First-principles data

[PET-MAD-S 1.6 (machine-learned potential)] Cs2K2HfS4 in C222: unit cell volume = 801.1 Å³, number of atoms in the cell = 18
[r²SCAN+rVV10] Ba6IrPtBi in P312: unit cell volume (Z = 1) = 415.7 Å³, volume per atom = 46.19 Å³
[PBE] Ho2ReOsB4 in Pmn21: unit cell volume = 199.8 Å³, number of formula units Z = 2
[HSE06] La2W4PbSiGe2C2 in I4mm: unit cell volume (24 atoms) = 418.0 Å³, volume per atom = 17.42 Å³
[r2SCAN] Li3Hg in I4132: unit cell volume = 601.6 Å³, number of atoms in the cell = 32
[Stillinger-Weber (force field)] metacinnabar (mercury(II) sulfide): unit cell volume (8 atoms) = 201.0 Å³, volume per atom = 25.13 Å³
[PBE] NpPd2Si2 in I4/mmm: unit cell volume = 171.6 Å³, number of atoms in the cell = 10
[r²SCAN+D3(BJ)] Ba2TlIO6 in R-3: unit cell volume (hexagonal axes, Z = 3) = 507.6 Å³
[LDA] PbNbO3 in Pm-3m: unit cell volume (Z = 1) = 64.62 Å³
[PBEsol] RbMgAs in P4/nmm: unit cell volume (Z = 2) = 169.0 Å³
[PET-OMAD-S (machine-learned potential)] Zr4Ta4AgAu3 in I4mm: unit cell volume = 447.5 Å³, number of formula units Z = 2
[B3LYP] HoNiSb in F-43m: unit cell volume (Z = 4) = 259.3 Å³, volume per atom = 21.61 Å³